Calculated properties

## KPrO2 (10-14)/SrTe (100) interface
r²SCAN+rVV10 with HSE06 band edges results
remark: 4f levels left out
valence band offset of KPrO2 with respect to SrTe: -1.56 eV
conduction band offset of KPrO2 with respect to SrTe: 1.26 eV

## I4/mmm XeF2(101) on Fd-3m Ge(100)
r²SCAN+rVV10 with HSE06 band edges results
valence band offset of XeF2 with respect to Ge: -3.50 eV
conduction band offset of XeF2 with respect to Ge: -0.295 eV

## I-42d ZnSnAs2(100) on Fd-3m Ge(100), fit 3
r²SCAN+rVV10 results
remark: this method missed its lab check
valence band offset of ZnSnAs2 with respect to Ge: -0.25 eV
conduction band offset of ZnSnAs2 with respect to Ge: -0.34 eV

## R3m BaTiO3(11-20) on F-43m SiGe(110)
r²SCAN+rVV10 with HSE06 band edges results
valence band offset of BaTiO3 with respect to SiGe: -3.47 eV
conduction band offset of BaTiO3 with respect to SiGe: -0.814 eV

## PbO (100)/AgCoO2 (0001) interface
r²SCAN+rVV10 with HSE06 band edges results
valence band offset of PbO with respect to AgCoO2: -1.42 eV
conduction band offset of PbO with respect to AgCoO2: -1.32 eV

## Fddd Ag2SO4(011) on F-43m CdTe(110)
r²SCAN+rVV10 with HSE06 band edges results
valence band offset of Ag2SO4 with respect to CdTe: -0.81 eV
conduction band offset of Ag2SO4 with respect to CdTe: 1.06 eV

## KNdS2 (10-14)/InGaAs2 (100) [zincblende (110)] interface
r²SCAN+rVV10 with HSE06 band edges results
remark: 4f levels left out
valence band offset of KNdS2 with respect to InGaAs2: -1.69 eV
conduction band offset of KNdS2 with respect to InGaAs2: 0.83 eV

## InSe (0001) (P63/mmc)/InN (0001)A interface
r²SCAN+rVV10 with HSE06 band edges results
valence band offset of InSe with respect to InN: 0.772 eV
conduction band offset of InSe with respect to InN: 1.21 eV